First-principles data

DFT (r2SCAN) gives Mn1 N5 Nb4 (Cmcm, orthorhombic) a total spin moment of 0.00 μB/formula unit.

DFT (PBEsol) predicts that Fe2CoNiB2 (Pma2) (remark: another spin order may be lower) has a total spin moment of 4.27 μB/formula unit.

r²SCAN+rVV10 gives MgZnBeS3 (P21) a total spin moment per formula unit of 0.00 μB.

HSE03 predicts that FeCoSi2 (P21) has a net magnetic moment of 1.0 μB/formula unit.

DFT-LDA predicts that Cl1 Cr1 P1 (P3m1, trigonal) (remark: another spin order may be lower) has a total magnetization of 2.00 μB per formula unit.

DFT (r2SCAN) gives Fe1 P6 Pt1 (C2/m, monoclinic) a total magnetic moment of 0.00 μB/formula unit.

DFT (r2SCAN) gives Au1 Pd1 Pt2 (P4/mmm, tetragonal) (remark: the magnetic order is undecided) a magnetic moment of 0.78 μB/formula unit.

mBEEF gives As2 Br1 O4 Sm1 (P4/mmm, tetragonal) (remark: another spin order may be lower) a net moment m per formula unit of 5.00 μ_B.

DFT-LDA predicts that Al1 La1 Zn12 (Fm-3c, cubic) has a net magnetic moment of 0.00 μB per formula unit.

r²SCAN+rVV10 predicts that pertechnetyl fluoride (TcO3F) (P21/c, monoclinic) has a magnetic moment of 0.00 μB per formula unit.

DFT (r2SCAN) gives Mn1 Nb2 Si2 (C2/m, monoclinic) a magnetic moment of 0.00 μB/formula unit.

r²SCAN+rVV10 gives Ag3 La1 Sb2 (I4/mmm, tetragonal) a total magnetization of 0.00 μB per formula unit.